Computed values

ScSi–Ga2AsP (001) interface | r2SCAN with HSE06 band edges (remark: this method failed a lab check: a barrier's change between two contacts on one III–V crystal; this method failed a lab check: a barrier's change between two nitrides or other such compounds on Si or Ge) | Ec − EF at the interface: 0.793 eV | EF − Ev at the interface: 1.01 eV
amorphous Hf0.6Sc0.4O1.8 on Si | r2SCAN with hybrid band edges (remark: a learned potential made the glass; this method failed its lab check) | conduction band discontinuity (barrier for electrons): 1.491 eV | valence band discontinuity (barrier for holes): 3.466 eV
ScAl3C3 (0001) [P6_3/mmc] contacted by Zr5Ge3 (10-10) [P6_3/mcm] | r2SCAN+rVV10 with HSE06 band edges (remark: this method failed a lab check: a barrier's change between two metals on one substrate) | Ec − EF at the interface: 0.165 eV | EF − Ev at the interface: 0.565 eV
CaS (100) [Fm-3m] contacted by ZrS (001) [P4/nmm] | r2SCAN+rVV10 with HSE06 band edges (remark: this method failed a lab check: a barrier's change between two metals on one substrate) | Ec − EF at the interface: 1.20 eV | EF − Ev at the interface: 2.20 eV
Mg2Ge (110) [Fm-3m] contacted by YPd3 (110) [Pm-3m], fit 3 | r2SCAN+rVV10 with HSE06 band edges (remark: this method failed a lab check: a barrier's change between two metals on one substrate) | Ec − EF at the interface: 0.253 eV | EF − Ev at the interface: 0.168 eV
KPrS2 (10-14) [R-3m] contacted by CoGa (110) [Pm-3m] | r2SCAN+rVV10 with HSE06 band edges (remark: this method failed a lab check: a barrier's change between two metals on one substrate; 4f levels left out) | Ec − EF at the interface: 0.64 eV | EF − Ev at the interface: 2.43 eV
Fm-3m Ir(110) on R-3m NaLuS2(10-14) | r2SCAN+rVV10 with HSE06 band edges (remark: this method failed a lab check: a barrier's change between two metals on one substrate) | Ec − EF at the interface: 1.26 eV | EF − Ev at the interface: 1.99 eV
MgSb2O6 (101) [P4_2/mnm] contacted by Nb2GaC (0001) [P6_3/mmc] | r2SCAN+rVV10 with HSE06 band edges (remark: this method failed a lab check: a barrier's change between two metals on one substrate) | Ec − EF at the interface: 0.0263 eV | EF − Ev at the interface: 3.25 eV